r2SCAN gives IrNbNi₂ (Cmcm) an EFG tensor eigenvalue V_zz for Nb of -2.84 ×10²¹ V/m², an asymmetry parameter of the electric field gradient at Nb of 0.06, an unsigned quadrupole coupling constant (QCC) of Nb of 22.0 MHz, a frequency of the uppermost Nb NQR line of 3.66 MHz, an EFG tensor eigenvalue V_zz for Ni of -1.34 ×10²¹ V/m² and an asymmetry parameter of the electric field gradient at Ni of 0.98. r2SCAN predicts that CaAcSnN3 (Pmmn) has an EFG tensor eigenvalue V_zz for Sn of -6.16 ×10²¹ V/m² and an asymmetry parameter of the electric field gradient at Sn of 0.99. r2SCAN gives Au₂Ba₃Ca (C2/m) an EFG tensor eigenvalue V_zz for Ca of -0.52 ×10²¹ V/m², an asymmetry parameter of the electric field gradient at Ca of 0.48, an unsigned quadrupole coupling constant (QCC) of Ca of 0.516 MHz and a frequency of the uppermost Ca NQR line of 0.108 MHz. r²SCAN+U+rVV10 gives lepidocrocite (FeHO₂) (Cmc2₁) an EFG tensor eigenvalue V_zz for Fe of -2.23 ×10²¹ V/m², an asymmetry parameter of the electric field gradient at Fe of 0.97, an EFG tensor eigenvalue V_zz for H of 2.79 ×10²¹ V/m², an asymmetry parameter of the electric field gradient at H of 0.01, an unsigned quadrupole coupling constant (QCC) of H of 0.193 MHz and a frequency of the uppermost H NQR line of 0.145 MHz. r²SCAN+U gives AlLaNpO₆ (P-31c) an EFG tensor eigenvalue V_zz for La of -9.70 ×10²¹ V/m², an asymmetry parameter of the electric field gradient at La of 0.00, an unsigned quadrupole coupling constant (QCC) of La of 48.3 MHz, a frequency of the uppermost La NQR line of 10.4 MHz, an EFG tensor eigenvalue V_zz for Al of -0.111 ×10²¹ V/m² and an asymmetry parameter of the electric field gradient at Al of 0.00. r2SCAN predicts that CSbTi₃ (Cmcm) has an EFG tensor eigenvalue V_zz for C of 0.12 ×10²¹ V/m², an asymmetry parameter of the electric field gradient at C of 0.94, an EFG tensor eigenvalue V_zz for Sb of 10.3 ×10²¹ V/m², an asymmetry parameter of the electric field gradient at Sb of 0.80, an unsigned quadrupole coupling constant (QCC) of Sb of 135 MHz and a frequency of the uppermost Sb NQR line of 37.0 MHz. r2SCAN predicts that PaPdSi (P3m1) has an EFG tensor eigenvalue V_zz for Pd of 13.4 ×10²¹ V/m², an asymmetry parameter of the electric field gradient at Pd of 0.00, an unsigned quadrupole coupling constant (QCC) of Pd of 213 MHz, a frequency of the uppermost Pd NQR line of 63.9 MHz, an EFG tensor eigenvalue V_zz for Si of 0.33 ×10²¹ V/m² and an asymmetry parameter of the electric field gradient at Si of 0.00. r2SCAN gives Pd₅Zn (R32) an EFG tensor eigenvalue V_zz for Zn of 0.31 ×10²¹ V/m², an asymmetry parameter of the electric field gradient at Zn of 0.00, an unsigned quadrupole coupling constant (QCC) of Zn of 0.918 MHz and a frequency of the uppermost Zn NQR line of 0.275 MHz. r2SCAN predicts that K₃O₆Sb₂Tm (P-3m1) has an EFG tensor eigenvalue V_zz for Sb of -31.7 ×10²¹ V/m², an asymmetry parameter of the electric field gradient at Sb of 0.00, an unsigned quadrupole coupling constant (QCC) of Sb of 417 MHz, a frequency of the uppermost Sb NQR line of 125 MHz, an EFG tensor eigenvalue V_zz for O of 7.65 ×10²¹ V/m² and an asymmetry parameter of the electric field gradient at O of 0.16. r2SCAN predicts that AgN₄Na₃O₁₂ (R32) has an EFG tensor eigenvalue V_zz for Na of -0.153 ×10²¹ V/m², an asymmetry parameter of the electric field gradient at Na of 0.23, an unsigned quadrupole coupling constant (QCC) of Na of 0.386 MHz, a frequency of the uppermost Na NQR line of 0.195 MHz, an EFG tensor eigenvalue V_zz for Ag of -1.56 ×10²¹ V/m² and an asymmetry parameter of the electric field gradient at Ag of 0.00. r2SCAN predicts that Au₂BaGa₂Mg (P-3m1) has an EFG tensor eigenvalue V_zz for Ba of -7.88 ×10²¹ V/m², an asymmetry parameter of the electric field gradient at Ba of 0.00, an unsigned quadrupole coupling constant (QCC) of Ba of 45.0 MHz, a frequency of the uppermost Ba NQR line of 22.5 MHz, an EFG tensor eigenvalue V_zz for Mg of 0.86 ×10²¹ V/m² and an asymmetry parameter of the electric field gradient at Mg of 0.00. r²SCAN+rVV10 gives C₈H₂I₃NO₄Pb (P3₁) an EFG tensor eigenvalue V_zz for Pb of 9.02 ×10²¹ V/m², an asymmetry parameter of the electric field gradient at Pb of 0.94, an EFG tensor eigenvalue V_zz for N of -7.44 ×10²¹ V/m², an asymmetry parameter of the electric field gradient at N of 0.43, an unsigned quadrupole coupling constant (QCC) of N of 3.68 MHz and a frequency of the uppermost N NQR line of 3.15 MHz. r²SCAN+rVV10 gives La₄NaSe₅ (I4/m) an EFG tensor eigenvalue V_zz for Na of -0.13 ×10²¹ V/m², an asymmetry parameter of the electric field gradient at Na of 0.00, an unsigned quadrupole coupling constant (QCC) of Na of 0.338 MHz, a frequency of the uppermost Na NQR line of 0.169 MHz, an EFG tensor eigenvalue V_zz for La of -0.32 ×10²¹ V/m² and an asymmetry parameter of the electric field gradient at La of 0.88. r2SCAN predicts that Hf₄ZnZr (P4/mmm) has an EFG tensor eigenvalue V_zz for Zr of -2.13 ×10²¹ V/m², an asymmetry parameter of the electric field gradient at Zr of 0.00, an unsigned quadrupole coupling constant (QCC) of Zr of 9.05 MHz, a frequency of the uppermost Zr NQR line of 2.71 MHz, an EFG tensor eigenvalue V_zz for Zn of -1.73 ×10²¹ V/m² and an asymmetry parameter of the electric field gradient at Zn of 0.00. r2SCAN gives AuCdYb (Pnma) an EFG tensor eigenvalue V_zz for Cd of -6.16 ×10²¹ V/m² and an asymmetry parameter of the electric field gradient at Cd of 0.12. r2SCAN predicts that GeLa₆Mg₂₃ (Fm-3m) has an EFG tensor eigenvalue V_zz for La of -0.82 ×10²¹ V/m², an asymmetry parameter of the electric field gradient at La of 0.00, an unsigned quadrupole coupling constant (QCC) of La of 4.09 MHz, a frequency of the uppermost La NQR line of 0.876 MHz and an EFG tensor eigenvalue V_zz for Ge of 0.00 ×10²¹ V/m².